Crystal & Symmetry & System & Method & Formation energy with Fermi level at valence band top (charge +3) [eV] & Formation energy with Fermi level at valence band top (charge 0) [eV] & Formation energy with Fermi level at valence band top (charge -1) [eV] \\
\hline
Sr2NbN3 & C2/c & Nb(Sr) center, at (0.23, 0.12, 0.42), Wyckoff 8f, defect E_form minimized over allowed chemical potentials & r2SCAN with HSE06 band edges & -3.94 & 3.18 & 6.20 \\